Simulation summary

We ran SevenNet-l3i5 (machine-learned potential) on TiVO4 (space group I-4m2) and found that its cell volume (12 atoms) is 139.2 Å³ and its volume per atom is 11.60 Å³.
We ran PBE+U on tetragonal Tc2Fe2O7 (space group #141) and found that its cell volume is 509.5 Å³ and its number of atoms in the cell is 44.
When cubic BiIn4P3 (space group #215) is calculated with r2SCAN meta-GGA, the cell volume (Z = 1) is 228.6 Å³.
When tetragonal SnTiO4 (space group #109) is calculated with DFT-LDA, the cell volume (24 atoms) is 266.3 Å³ and the volume per atom is 11.10 Å³.
We ran r2SCAN meta-GGA on tetragonal Li4BN2Cl (space group #123) and found that its cell volume is 105.5 Å³, its number of formula units Z is 1 and its volume per atom is 13.19 Å³.
We ran r2SCAN meta-GGA on TiTe (space group P-6m2) and found that its cell volume (Z = 1) is 42.55 Å³ and its volume per atom is 21.27 Å³.
When monoclinic BeBH4 (space group #12) is calculated with r2SCAN meta-GGA, the cell volume is 234.0 Å³ and the number of atoms in the cell is 24.
When orthorhombic ordered Hf0.75Zr0.25O2 (space group #25) is calculated with MACE-MPA-0+D3(BJ) (machine-learned potential), the cell volume is 134.1 Å³, the number of atoms in the cell is 12 and the volume per atom is 11.17 Å³.
When ReMoO6 (space group P4mm) is calculated with GGA-PBEsol, the cell volume (8 atoms) is 108.0 Å³.
When monoclinic Co7Li4O14 (space group #12) is calculated with r²SCAN+U, the cell volume (Z = 2) is 452.0 Å³.
When HfRh2Zn (space group Fm-3m) is calculated with MACE-MPA-0 (machine-learned potential), the cell volume is 245.7 Å³ and the number of formula units Z is 4.
When orthorhombic BiIn7Au4 (space group #38) is calculated with PET-OMat-S (machine-learned potential), the cell volume is 615.9 Å³, the number of atoms in the cell is 24 and the volume per atom is 25.66 Å³.
When ilmenite-type SnTiO3 (space group #148) is calculated with r²SCAN+rVV10, the cell volume (hexagonal axes) is 455.7 Å³ and the number of atoms in the cell is 30.
We ran r2SCAN meta-GGA on rhombohedral VNiO3 (space group #148) and found that its cell volume (hexagonal axes) is 289.3 Å³, its number of atoms in the cell is 30 and its volume per atom is 9.645 Å³.
We ran r2SCAN meta-GGA on ice XI (water) and found that its cell volume is 241.9 Å³, its number of formula units Z is 8 and its volume per atom is 10.08 Å³.
We ran r²SCAN+rVV10 on O3-RhNaO2 (space group #166) and found that its cell volume (hexagonal axes) is 127.2 Å³, its number of formula units Z is 3 and its volume per atom is 10.60 Å³.
When orthorhombic NbTaP2 (space group #44) is calculated with GGA-PBE, the cell volume is 127.4 Å³ and the number of formula units Z is 2.
We ran r2SCAN meta-GGA on monoclinic Mg2Cu2O3 (space group #6) and found that its cell volume is 774.6 Å³ and its number of formula units Z is 11.
We ran MACE-MPA-0 (machine-learned potential) on orthorhombic FeTa5 (space group #65) and found that its cell volume is 203.1 Å³ and its number of atoms in the cell is 12.
We ran PET-OMat-S (machine-learned potential) on tetragonal TaScBa2O6 (space group #123) and found that its cell volume is 144.1 Å³ and its number of atoms in the cell is 10.
We ran MACE-MPA-0 (machine-learned potential) on SiGe3C4 (space group P-43m) and found that its cell volume is 95.49 Å³, its number of formula units Z is 1 and its volume per atom is 11.94 Å³.
We ran r2SCAN meta-GGA on monoclinic Y4AsP2Sb (space group #10) and found that its cell volume is 200.2 Å³ and its number of formula units Z is 1.
When hexagonal BiSrRb (space group #194) is calculated with r2SCAN meta-GGA, the cell volume is 234.0 Å³ and the number of atoms in the cell is 6.
When trigonal Pb2Ag2LaSr (space group #164) is calculated with PET-MAD-S 1.6 (machine-learned potential), the cell volume is 172.1 Å³ and the number of atoms in the cell is 6.
When orthorhombic niobium oxyphosphate is calculated with MACE-MPA-0+D3(BJ) (machine-learned potential), the cell volume (Z = 4) is 422.3 Å³.
We ran r2SCAN meta-GGA on Sc3Zr2N5 (space group C2/m) and found that its cell volume (20 atoms) is 232.6 Å³.
We ran GGA-PBEsol on WMo (space group Fd-3m) and found that its cell volume is 248.2 Å³ and its number of atoms in the cell is 16.
When monoclinic ScAsO3 (space group #11) is calculated with r2SCAN meta-GGA, the cell volume is 162.9 Å³ and the number of atoms in the cell is 10.
When cubic PbGe (space group #216) is calculated with PW91, the cell volume is 272.0 Å³ and the number of atoms in the cell is 8.
When hexagonal AlSr (space group #194) is calculated with BEEF-vdW, the cell volume is 295.4 Å³ and the number of atoms in the cell is 8.
We ran GGA-PBEsol on tetragonal ZrHfGeSiO8 (space group #82) and found that its cell volume (24 atoms) is 240.0 Å³.
When tetragonal TlCr2 (space group #139) is calculated with GGA-PBE, the cell volume (Z = 2) is 91.54 Å³.